First-principles data

Calculations on MnP₂O₇ [P-1] (at T = 300 K) with r2SCAN+U yield a lattice thermal conductivity along the a axis of 11 W/mK, a LTC along the b-axis of 7.8 W/mK and a c-axis lattice thermal conductivity of 6.0 W/mK.
Calculations on Li₃LaTe₃ [R-3] (at T = 300 K) with r2SCAN+rVV10 yield a lattice thermal conductivity κL of 2.7 W/mK, an isotope-pure lattice thermal conductivity (LTC) of 2.8 W/mK, a polycrystalline lattice thermal conductivity (100 nm grain size) of 1.6 W/mK, a lattice heat diffusivity of 2.1 mm²/s, a volumetric heat capacity at constant volume of 1.31 MJ/(m³ K) and a heat-capacity-weighted relative anharmonic linewidth (% of phonon frequency) of 1.9.
With r2SCAN+U, we obtain for Sc₂VMoO₆ [R3] (at T = 300 K) a lattice thermal conductivity κL of 14 W/mK, an isotope-pure lattice thermal conductivity (LTC) of 14 W/mK, a polycrystalline lattice thermal conductivity (100 nm grain size) of 8.0 W/mK, a lattice heat diffusivity of 4.9 mm²/s, a volumetric heat capacity at constant volume of 2.79 MJ/(m³ K) and a heat-capacity-weighted relative anharmonic linewidth (% of phonon frequency) of 1.2.
With r2SCAN+rVV10, we obtain for Ba2SeS [Pmmn] (at 300 K) a lattice thermal conductivity κL of 5.3 W/mK, an isotope-pure lattice thermal conductivity (LTC) of 5.4 W/mK, a polycrystalline lattice thermal conductivity (100 nm grain size) of 3.2 W/mK, a lattice heat diffusivity of 4.6 mm²/s, a volumetric heat capacity at constant volume of 1.17 MJ/(m³ K) and a heat-capacity-weighted relative anharmonic linewidth (% of phonon frequency) of 1.8.